Computed values

Calculations on the (10-13) Zr2S surface (P6_3/mmc, no. 194) with r²SCAN yield a surface energy γ of 1.71 J/m2.
With GGA-PBEsol, we obtain for the (010) Sr5N2S2 surface (C2/m, no. 12) (7.3 Å slab) a surface energy γ of 0.65 J/m2.
With r²SCAN+rVV10, we obtain for the (021) surface of Bi2O2S (Pnnm) a surface energy γ of 0.68 J/m2.
Calculations on the (110) Mg3Sc4Rh surface (P4/mmm, no. 123) (9.2 Å slab) with r²SCAN+D3(BJ)-ATM (remark: doubtful: it includes the strain energy of another functional's geometry) yield a surface energy γ of 1.30 J/m2.
With r²SCAN, we obtain for the (10-11) B6O3N4 surface (P-62m, no. 189) a surface energy γ of 1.85 J/m2.
Calculations on the (0001) LiBaSb surface (P6_3/mmc, no. 194) (terminated by a half layer of Ba, with LiSb beneath) with r²SCAN+rVV10 (remark: The ionisation energy lies outside the usual range, so it may be wrong) yield a surface energy γ of 0.77 J/m2.
Calculations on the (001) Ta2WGe6 surface (C222, no. 21) (6.7 Å slab) with MACE-MPA-0 (machine-learned potential) yield a surface energy γ of 1.44 J/m2.
Calculations on the (11-26) surface of SrCa3Al2Ge2O12 (R3m) with r²SCAN+rVV10 yield a surface energy γ of 1.24 J/m2.
Calculations on the (010) TmGaS3 surface (Ama2, no. 40) with r²SCAN+rVV10 yield a surface energy γ of 0.09 J/m2.
Calculations on the (110) Ba2LaGaTe3Se2 surface (Ima2, no. 46) with r²SCAN yield a surface energy γ of 0.40 J/m2.
With r²SCAN, we obtain for the (111) CuAl surface (P2_13, no. 198) a surface energy γ of 1.24 J/m2.
Calculations on the (110) surface of YNiSb (F-43m) (no spin) with r²SCAN yield a surface energy γ of 1.36 J/m2.
With PET-OMat-S (machine-learned potential), we obtain for the (001) surface of Nb4GeSe8 (F-43m) (10.4 Å film) a surface energy γ of 0.22 J/m2.
Calculations on the (110) surface of Ho2Ir2Si (C2/c) with r²SCAN yield a surface energy γ of 1.56 J/m2.
Calculations on the (100) Zr2PtGa2 surface (P4/mbm, no. 127) (13.0 Å slab) with r²SCAN yield a surface energy γ of 1.99 J/m2.
With r²SCAN, we obtain for the (10-10) Al2C surface (P6_3/mmc, no. 194) a surface energy γ of 1.27 J/m2.
With GGA-PBEsol, we obtain for the (10-12) PbSc3N2 surface (P6_3/mmc, no. 194) a surface energy γ of 1.51 J/m2.
Calculations on the (21-30) Cr2NiIr3 surface (P-62m, no. 189) with r²SCAN yield a surface energy γ of 2.72 J/m2.
Calculations on the (001) platinum(IV) sulfide surface (Fd-3m, no. 227) (5.0 Å slab) with TPSS (remark: doubtful: it includes the strain energy of another functional's geometry) yield a surface energy γ of 0.70 J/m2.
Calculations on the (110) Sr2ZnTeO6 surface (C2/m, no. 12) (terminated by a half layer of Zn, with O beneath) with r²SCAN yield a surface energy γ of 1.04 J/m2.
Calculations on the (001) Ge4SeS3 surface (P-1, no. 2) (terminated by 2 Ge, with SeS beneath) with r²SCAN+rVV10 yield a surface energy γ of 0.25 J/m2.
With r²SCAN, we obtain for the (010) silicon dioxide surface (Cc, no. 9) a surface energy γ of 1.32 J/m2. Measurements on SiO2 (amorphous) find a mean surface energy of 0.259 J/m² (296 K, surface enthalpy, dried precipitated silica gel, heat of solution calorimetry).
Calculations on the (110) calcium gallium germanium garnet surface (Ia-3d, no. 230) with r²SCAN yield a surface energy γ of 1.60 J/m2.
Calculations on the (110) surface of SrTe (I-43m) with r²SCAN+rVV10 yield a surface energy γ of 0.48 J/m2.
With r²SCAN, we obtain for the (01-15) surface of Mg3Ag4In (R-3m) a surface energy γ of 0.93 J/m2.
Calculations on the (111) B2 GdAu surface with r²SCAN yield a surface energy γ of 1.10 J/m2.
Calculations on the (011) surface of Sc4GeS2 (Cmcm) with r²SCAN yield a surface energy γ of 1.11 J/m2.
With r²SCAN, we obtain for the (100) surface of HfTa3C4 (Pm-3m) a surface energy γ of 1.71 J/m2.
Calculations on the (110) La5AgZn4 surface (P4/mmm, no. 123) (7.9 Å slab) with HSE (remark: doubtful: it includes the strain energy of another functional's geometry) yield a surface energy γ of 0.82 J/m2.
Calculations on the (211) Ni8Si surface (I4/mmm, no. 139) with r²SCAN yield a surface energy γ of 2.38 J/m2.
Calculations on the (001) surface of RaAg2SnSe4 (I222) (8.5 Å film) with r²SCAN yield a surface energy γ of 0.28 J/m2.
Calculations on the (010) Sc3SeS2 surface (Immm, no. 71) (Sc3SeS2-terminated, with Sc3SeS2 beneath) with r²SCAN yield a surface energy γ of 0.50 J/m2.